First-principles data

r2SCAN meta-GGA gives the Fe3Co4Ge2 (10-10) surface [P-3m1, trigonal] (top layer FeCoGe, then FeCo2) a direction-averaged surface stress (tensile positive) of 2.9 N/m. r2SCAN meta-GGA gives the Pd5GaAs (112) surface [P4/mmm, tetragonal] (top layer 2 Pd, then PdGaAs) a direction-averaged surface stress (tensile positive) of 1.5 N/m. r2SCAN meta-GGA predicts that the (112) surface of Mn3NiIr4 [Pmmm] (ending in Mn3NiIr4 over Mn3NiIr4) has a direction-averaged surface stress (tensile positive) of 2.0 N/m. r2SCAN meta-GGA gives the (101) surface of Zr2Fe [I4/mcm] (ending in Zr over Fe) a direction-averaged surface stress (tensile positive) of 1.2 N/m. r2SCAN meta-GGA gives the AgAsSeS (010) surface [Pm, monoclinic] (top layer a half-occupied layer of AsS, then AgSe) a direction-averaged surface stress (tensile positive) of -0.1 N/m. r2SCAN meta-GGA gives the (112) surface of Ag3In(PO4)2 [C2/m] (ending in O over O, O and O) a direction-averaged surface stress (tensile positive) of 0.2 N/m. r2SCAN meta-GGA gives the (103) surface of LuGa2 [Imma] (ending in Lu over 2 Ga) a direction-averaged surface stress (tensile positive) of 1.1 N/m. r²SCAN+rVV10 predicts that the Ba2TeF2 (101) surface [I4/mmm, tetragonal] (top layer Ba, then F) has a direction-averaged surface stress (tensile positive) of -0.1 N/m. r²SCAN+U predicts that the (010) surface of La2NiO3F2 [Cccm] (ending in half a plane of O over F) has a direction-averaged surface stress (tensile positive) of 1.4 N/m. r2SCAN meta-GGA predicts that the Y3RhSi3 (010) surface [C2/m, monoclinic] (top layer Y3RhSi3, then Y3RhSi3) has a direction-averaged surface stress (tensile positive) of 1.3 N/m. r2SCAN meta-GGA gives the LaPdIn5 (112) surface [P4/mmm, tetragonal] (top layer 2 In, then LaPdIn) a direction-averaged surface stress (tensile positive) of 1.4 N/m. r²SCAN+rVV10 gives the GeAsTe2 (001) surface [Pmmm, orthorhombic] (top layer a half-occupied layer of GeTe, then AsTe) a direction-averaged surface stress (tensile positive) of 1.4 N/m. r2SCAN meta-GGA gives the (100) surface of BaAu [Pnma] (ending in Ba over Au) a direction-averaged surface stress (tensile positive) of 0.8 N/m. r2SCAN meta-GGA gives the (111) surface of IrO2 [Pa-3] (ending in 3 O over O) a direction-averaged surface stress (tensile positive) of 2.3 N/m. r²SCAN+rVV10 gives the (001) surface of C4H16I4N2O2Pb [P21/c] (ending in H over HI) a direction-averaged surface stress (tensile positive) of 0.0 N/m. r2SCAN meta-GGA predicts that the CaYAgZn (110) surface [P4mm, tetragonal] (top layer CaYAgZn, then CaYAgZn) has a direction-averaged surface stress (tensile positive) of 0.6 N/m. r2SCAN meta-GGA gives the Cu4P3Se4 (011) surface [P-1, triclinic] (top layer Se, then Cu) a direction-averaged surface stress (tensile positive) of 0.1 N/m. r2SCAN meta-GGA predicts that the FeCuSb (101) surface [P4/nmm, tetragonal] (top layer Cu, then Fe) has a direction-averaged surface stress (tensile positive) of -1.1 N/m. r2SCAN meta-GGA gives the Y6Ag5Au (010) surface [Cmmm, orthorhombic] (top layer Ag, then Y2Ag) a direction-averaged surface stress (tensile positive) of 1.0 N/m. r²SCAN+rVV10 gives the Zr2Te3 (0001) surface [R-3, rhombohedral] (top layer a half-occupied layer of Zr, then 3 Te) a direction-averaged surface stress (tensile positive) of -0.1 N/m. r2SCAN meta-GGA gives the (10-12) surface of ZrAuZn4 [P6/mmm] (ending in 2 Zn over ZrAu) a direction-averaged surface stress (tensile positive) of 1.9 N/m.